At the r²SCAN level, Al₂RuO₅ (P1̄) shows a conventional cell volume of 328.0 Å³ and a number of atoms in the cell of 32. At the r²SCAN level, GeSc₂Se₂Te₂ (I4̄m2) shows a cell volume (14 atoms) of 372.3 Å³. According to r²SCAN, Nb₄GaC₃ (P6₃/mmc) has a volume of the conventional unit cell (16 atoms) of 206.1 Å³. At the PET-MAD-S 1.6 (machine-learned potential) level, TaNb₂C₃ (Immm) shows a volume of the unit cell (Z = 2) of 135.3 Å³. At the SevenNet-0 (machine-learned potential) level, hexagonal WSi2 (P6422) shows a unit cell volume of 123.0 Å³ and a number of atoms in the cell of 9. According to r²SCAN, BaAuGa (P2₁3) has a conventional cell volume (Z = 4) of 338.4 Å³. According to PET-OMAD-S+D3(BJ) (machine-learned potential), HfSn2S6 (P-31m) has a cell volume V of 189.8 Å³ and a number of atoms in the cell of 9. According to GGA-PBEsol, VNi7Ge2 (I4/mmm) has a volume of the unit cell (20 atoms) of 243.0 Å³. According to r²SCAN+D4, 3R-tantalum diselenide has a conventional cell volume (hexagonal axes, 9 atoms) of 204.0 Å³. At the r²SCAN level, GdScTa2B6 (Pm) shows a unit cell volume (10 atoms) of 116.9 Å³. According to HSE06+D3, Li₂SrSiTe₄ (I4̄2m) has a cell volume of 443.2 Å³ and a number of formula units Z of 2. According to RPBE, Cs₆TeSF₂ (Fm3̄m) has a unit-cell volume (Z = 4) of 1677 Å³. According to r²SCAN, Hf2ZrC2 (C2/m) has a volume of the conventional unit cell (20 atoms) of 304.0 Å³. According to PET-OMat-S (machine-learned potential), ReBC (P6₃mc) has a volume of the unit cell (Z = 2) of 52.53 Å³ and a volume per atom of 8.755 Å³. According to GGA-PBE, In₅Sn (R32) has a volume of the unit cell (hexagonal axes) of 505.8 Å³ and a number of atoms in the cell of 18. At the r²SCAN level, Pd₅ZnSe (P4/mmm) shows a volume of the unit cell (7 atoms) of 109.6 Å³. According to r²SCAN+D3(BJ), Zr₂TiSSe₅ (Cm) has a cell volume of 429.7 Å³ and a number of atoms in the cell of 18. According to PET-OMat-S (machine-learned potential), FePdS2 (P-6m2) has a unit cell volume (Z = 1) of 62.11 Å³. According to r²SCAN+rVV10, HgMn₃STe₃ (Amm2) (remark: not the ground state) has a unit cell volume of 478.0 Å³ and a number of atoms in the cell of 16. At the GGA-PBEsol level, sodium cuprate(III) (P4/mmm) shows a unit cell volume (Z = 1) of 44.89 Å³ and a volume per atom of 11.22 Å³. According to HSE12s+SOC, Hg₂Zn₅S₇ (I4̄m2) has a unit cell volume (Z = 2) of 601.0 Å³. At the r²SCANh level, thorium oxyselenide (P4/nmm) shows a unit cell volume of 114.8 Å³ and a number of formula units Z of 2. According to GGA-PBEsol, perovskite europium titanate (Pm3̄m) has a cell volume (5 atoms) of 58.30 Å³. According to HSE, AuCd₂GaO₄ (I4̄2m) has a unit cell volume of 240.5 Å³ and a number of atoms in the cell of 16.